PtTe in R-3m, No. 166 was studied in the Boltzmann equation for a metal (r2SCAN, scaled by Ziman's formula, with PBEsol's spin-orbit correction), where its phonon-limited resistivity at 77 K by Ziman's formula in r2SCAN, with any correction for spin-orbit coupling equals 3.09 μΩ cm.
Ta3B8 in P6/mmm (spin-orbit: if heavy) was studied in the Boltzmann equation for a metal (r2SCAN, scaled by Ziman's formula, with PBEsol's spin-orbit correction), where its phonon-limited resistivity at 77 K by Ziman's formula in r2SCAN, with any correction for spin-orbit coupling equals 1.72 μΩ cm.